Simulation summary

With r²SCAN with HSE06 band edges, we obtain for a S monovacancy (V_{S}) in cubic Zn4P6N12S (I-43m, No. 217) (in equilibrium with the host's decomposition products) (remark: further charges may be stable) a defect formation energy with E_F halfway between the VBM and CBM of 3.21 eV. With r²SCAN+rVV10, we obtain for tetragonal LiZn2InTe4 (I-42m, No. 121) a volume of 30 Å³/atom. Calculations on tetragonal CuScOTe (P4/nmm, No. 129) with DFT (r2SCAN) yield a bandgap (r2SCAN, SOC not included) of 0.76 eV. Calculations on tetragonal Co3Al4 (I4/mmm, No. 139) (-0.75% isotropic strain within the (001) plane) with DFT (r2SCAN) yield a DOS within ~0.2 eV of E_F of 0.275 states/eV per atom, a DOS spin polarization near E_F of -6.80 % and a maximum local spin moment of 1.536 Bohr magnetons.